Simulation summary

## Mg2In2S3Te2 [P-3m1]
MACE-MPA-0+D3(BJ) (machine-learned potential) results
unit cell volume (9 atoms): 232.6 Å³

## HfMoGa [I4mm]
HSE12s+SOC results
unit cell volume: 103.2 Å³
number of atoms in the cell: 6
volume per atom: 17.20 Å³

## Lu3H3I2ClBr3 [Cm, No. 8]
HSE06+D3(BJ) results
unit cell volume (24 atoms): 515.2 Å³

## MnNbWO6 [P42nm, No. 102]
r2SCAN+U results
unit cell volume (18 atoms): 209.9 Å³

## PaRe2 [Fd-3m]
DFT-r2SCAN results
unit cell volume (24 atoms): 446.6 Å³

## Ga4P3As [Cm]
DFT-r2SCAN results
conventional cell volume: 333.5 Å³
number of formula units Z: 2

## zincblende AlP
PBE+D3(BJ) results
unit cell volume (8 atoms): 161.9 Å³

## NiAg2 [Immm]
DFT (LDA) results
unit cell volume (Z = 2): 84.03 Å³

## Y2ScAlN4 [R3m, No. 160]
DFT-PBEsol results
volume of the conventional unit cell (hexagonal axes): 288.3 Å³
number of atoms in the cell: 24

## Pd5AuAg2 [P2/m]
PET-OMat-S (machine-learned potential) results
unit cell volume (Z = 1): 129.3 Å³

## HfZr5GaSb2 [Amm2, No. 38]
DFT-PBEsol results
cell volume: 381.7 Å³
number of atoms in the cell: 18

## Pb2CuO2F2 [I4/mmm, No. 139]
DFT-r2SCAN results
conventional cell volume: 204.1 Å³
number of atoms in the cell: 14

## FrICl2 [R-3m, No. 166]
DFT-PBEsol results
unit cell volume (hexagonal axes, 12 atoms): 425.4 Å³
volume per atom: 35.45 Å³

## GaAlO3 [R3, No. 146]
DFT-PBEsol results
cell volume (hexagonal axes): 285.8 Å³
number of atoms in the cell: 30

## CH6Br3MnP [P1, No. 1]
r2SCAN+rVV10 results
volume of the conventional unit cell: 775.7 Å³
number of atoms in the cell: 48

## HgS [P42/mnm, No. 136]
DFT-r2SCAN results
cell volume: 219.9 Å³
number of atoms in the cell: 8

## TaMo3S8 [P-6m2, No. 187]
PBE+D3(BJ) results
cell volume: 211.5 Å³
number of atoms in the cell: 12

## TiSiO4 [P321, No. 150]
MACE-MPA-0 (machine-learned potential) results
unit-cell volume: 229.3 Å³
number of formula units Z: 2
volume per atom: 19.11 Å³

## Sn2HgZnS4 [R3m]
MACE-MPA-0 (machine-learned potential) results
cell volume (hexagonal axes, 24 atoms): 681.6 Å³

## Pb2SnS2Se [Imm2, No. 44]
DFT (LDA) results
unit cell volume (Z = 2): 298.5 Å³
volume per atom: 24.87 Å³

## seligmannite PbCuAsS3
DFT-PBE results
cell volume V: 573.6 Å³
number of atoms in the cell: 24

## BaSrRhGe [R3m, No. 160]
PET-OMat-S (machine-learned potential) results
unit-cell volume (hexagonal axes): 429.7 Å³
number of atoms in the cell: 12
volume per atom: 35.81 Å³

## CaCu3Ge4O12 [Im-3, No. 204]
DFT-PBE results
unit cell volume: 393.2 Å³
number of atoms in the cell: 40
volume per atom: 9.830 Å³

## ThPd8 [I4/mmm, No. 139]
DFT-r2SCAN results
cell volume (Z = 2): 296.3 Å³